Calculated properties

Ti2PTeS (space group R3m) was studied in r2SCAN+D3, where its unit-cell volume (hexagonal axes, 15 atoms) equals 292.2 Å³.

TaNb14Sb (space group P4/mmm) was studied in DFT (r2SCAN), where its conventional cell volume equals 292.3 Å³ and its number of formula units Z equals 1.

Sr3Ga2Ge4 (space group P31m) was studied in DFT (r2SCAN), where its unit cell volume equals 226.3 Å³, its number of formula units Z equals 1 and its volume per atom equals 25.14 Å³.

Y3PdAl3Ge2 (space group P-62m) was studied in DFT (r2SCAN), where its unit-cell volume equals 178.6 Å³ and its number of atoms in the cell equals 9.

Within DFT (r2SCAN), BeCd3SeTe3 (space group Pmm2) is found to have a volume of the conventional unit cell of 241.1 Å³, a number of atoms in the cell of 8 and a volume per atom of 30.14 Å³.

Zr3MoC4 (space group I4/mmm) was studied in DFT (r2SCAN), where its volume of the conventional unit cell equals 196.1 Å³ and its number of formula units Z equals 2.

GaTiTaO6 (space group P42nm) was studied in hybrid DFT (HSE06), where its conventional cell volume (18 atoms) equals 191.5 Å³ and its volume per atom equals 10.64 Å³.

Within DFT-PBE, Al2AsSb (space group P-4m2) is found to have a cell volume of 106.8 Å³, a number of formula units Z of 1 and a volume per atom of 26.70 Å³.

AuCu3-type YIn3 was studied in r2SCAN+rVV10, where its cell volume (Z = 1) equals 96.52 Å³.

Within DFT (r2SCAN), Nb2Mo8CuPtAl4 (space group Cm) is found to have a volume of the unit cell of 491.6 Å³ and a number of atoms in the cell of 32.

TlSrO2 (space group R-3m) was studied in DFT (r2SCAN), where its conventional cell volume (hexagonal axes) equals 201.2 Å³ and its number of atoms in the cell equals 12.

Within r2SCAN+rVV10, Tl2CaHfS4 (space group C2/c) is found to have a volume of the conventional unit cell (32 atoms) of 781.4 Å³.

Within DFT (r2SCAN), SrIn2P2 (space group P63/mmc) is found to have a volume of the unit cell (Z = 2) of 264.1 Å³.

Within DFT-PBEsol, HfZrGe2O8 (space group P422) is found to have a cell volume V of 122.7 Å³, a number of atoms in the cell of 12 and a volume per atom of 10.23 Å³.

Within hybrid DFT (HSE06), BaAuSi2P3 (space group P21/m) is found to have a unit-cell volume of 329.3 Å³, a number of atoms in the cell of 14 and a volume per atom of 23.52 Å³.

Within r2SCAN+SOC, ZrSi2-type HfSi2 is found to have a cell volume of 194.0 Å³ and a number of atoms in the cell of 12.